crystal & space group & case & functional & electronic heat capacity coefficient γ [mJ/(mol K²)] & measured \\
\hline
(10$\bar{1}$0)-oriented Ti$_6$Pb$_2$O surface & P$\bar{3}$m1 & 10.3 Å film & PBEsol+DMFT & 32.553 & - \\
Fe$_4$CoBi$_4$ & I4/m & - & PBEsol+DMFT & 222.12 & - \\
Rh$_2$Sn$_3$Pb & Fmm2 & - & PBEsol+DMFT & 6.498 & - \\
Sr$_2$WTiO$_6$ & C2/m & - & PBEsol+DMFT & 8.28 & - \\
NiAg$_3$ & Pm$\bar{3}$m & - & PBEsol+DMFT & 11.464 & - \\
VZnGa$_2$ & I$\bar{4}$m2 & - & PBEsol+DMFT & 6.460 & - \\
zinc-blende CoN & - & +1% biaxial strain in the (110) plane & PBEsol+DMFT & 5.254 & - \\
Zr2Hf2CoIrSi4 & C222 & on the lattice of Zr2Ta2CoIrSi4 & PBEsol+DMFT & 21.93 & - \\
ReNi$_5$Al & P4/mmm & on the lattice of MnNi5Al & PBEsol+DMFT & 23.051 & - \\
(100)-oriented YFePdSi$_2$ surface & I$\bar{4}$m2 & 9.9 Å film & PBEsol+DMFT & 17.305 & - \\
TiCoSi & Pnma & at 2 GPa & PBEsol+DMFT & 7.344 & - \\
TiAu$_2$ & I4/mmm & +2.4% uniaxial strain along [100] & PBEsol+DMFT & 8.925 & - \\
(11$\bar{2}$0)-oriented Co$_3$Al surface & P$\bar{6}$m2 & 5.1 Å film & PBEsol+DMFT & 83.64 & - \\
MnB & Cmcm & -0.8% biaxial strain in the (010) plane & PBEsol+DMFT & 16.614 & unstrained MnB (Pnma): Sommerfeld coefficient 5.48 mJ/(mol K²) \\
Mo$_2$RuNiSi$_2$ & F$\bar{4}$3m & - & PBEsol+DMFT & 23.814 & - \\
ZrNbSi2As2 & P4mm & - & PBEsol+DMFT & 3.426 & - \\